DFT results

compound  space group  case  method  remark  result  experiment
MgTi2C  P63/mmc, No. 194  -  DFT-r2SCAN  -  energy above the convex hull 30 meV atom⁻¹; cohesion energy 5.21 eV per atom; D(EF) 0.63 per eV per atom; γ_band 5.96 mJ/(mol K²); ρ 3.54 g/cm³  -
YMgSb  I4/mmm  -  r2SCAN+rVV10  -  energy above the convex hull 62 meV atom⁻¹; cohesion energy 3.86 eV per atom; D(EF) 0.34 per eV per atom; γ_band 2.43 mJ/(mol K²); ρ 5.25 g/cm³; formation energy with SOC -0.874 eV per atom  -
U6Mn  I4/mcm  -  DFT-r2SCAN  -  energy above the convex hull 126 meV atom⁻¹; cohesion energy 5.05 eV per atom; D(EF) 1.88 per eV per atom; γ_band 31.01 mJ/(mol K²); ρ 17.97 g/cm³; formation energy with SOC 0.061 eV per atom  Sommerfeld coefficient 98.7 mJ/(mol K²), density 17.4 g/cm³ (theoretical density)
Zn-substituted CoGa3 (4 of 8 Co sites)  -  -  DFT-r2SCAN  it fails the test of stability  volume change on formation from the elements -5.39 %; enthalpy of formation -0.0070 eV/atom; decomposition energy (compound minus competing phases) 0.0903 eV/atom  -
Ni2Pd6Cu3  P-1, No. 2  -  DFT-r2SCAN  -  energy above the convex hull 43 meV atom⁻¹; cohesion energy 4.18 eV per atom; D(EF) 0.58 per eV per atom; γ_band 15.2 mJ/(mol K²); ρ 10.65 g/cm³  -
CaLaY2In4  R-3m, No. 166  -  DFT-r2SCAN  -  energy above the convex hull 30 meV atom⁻¹; cohesion energy 3.58 eV per atom; D(EF) 0.47 per eV per atom; γ_band 8.96 mJ/(mol K²); ρ 6.02 g/cm³  -
VTaGe  I4/mmm, No. 139  -  PBEsol+DMFT  -  γ 10.782 mJ/(mol K²)  -
TiCu3  Pm-3m, No. 221  same cell size and shape as TiPd3  PBEsol+DMFT  -  γ 29.024 mJ/(mol K²)  -
ordered Y3CTe0.5Se1.5  C2/m, No. 12  -  DFT-r2SCAN  -  energy above the convex hull 44 meV atom⁻¹; cohesion energy 5.66 eV per atom; D(EF) 0.36 per eV per atom; γ_band 5.10 mJ/(mol K²); ρ 5.67 g/cm³; formation energy with SOC -1.508 eV per atom  -
Cr3Si-type Mo3Al  -  -  DFT-r2SCAN  -  energy above the convex hull 0.0 meV atom⁻¹; cohesion energy 5.38 eV per atom; D(EF) 0.43 per eV per atom; γ_band 4.08 mJ/(mol K²); ρ 8.64 g/cm³  density 8.619 g/cm³ (X-ray)
Ta8Al7  P42/mnm, No. 136  -  DFT-r2SCAN  -  energy above the convex hull 82 meV atom⁻¹; cohesion energy 6.16 eV per atom; D(EF) 0.57 per eV per atom; γ_band 20.2 mJ/(mol K²); ρ 10.72 g/cm³; formation energy with SOC -0.249 eV per atom  -
Mo3Co3Cu  R3m  at 4 GPa  PBEsol+DMFT  -  γ 27.370 mJ/(mol K²)  -